First-principles data

Compound, Space group, Case, Method, Remark, Result
ZnAl₂Te₄, I4̄, H interstitial (Hᵢ), DD-RSH-CAM, -, (+/-) defect level above the top of the valence band 1.27 eV; (+/-) defect level below the bottom of the conduction band 1.43 eV
SrCa2O3, P-3m1, Ca vacancy, r2SCAN with HSE06 band edges, -, (-/2-) defect level above the top of the valence band 1.45 eV; (-/2-) defect level below the bottom of the conduction band 3.56 eV
Zn₂WO₄, C2/c, Dy on the Zn site (DyZn), r2SCAN with HSE06 band edges, further charges may be stable; 4f levels left out, (+/-) defect level above the top of the valence band 1.19 eV; (+/-) defect level below the bottom of the conduction band 0.68 eV; (-/3-) defect level above the top of the valence band 1.33 eV; (-/3-) defect level below the bottom of the conduction band 0.54 eV
Ba₂SrO₃, Immm, H interstitial (Hᵢ), r2SCAN with HSE06 band edges, -, (+/-) defect level above the top of the valence band 2.78 eV; (+/-) defect level below the bottom of the conduction band 0.77 eV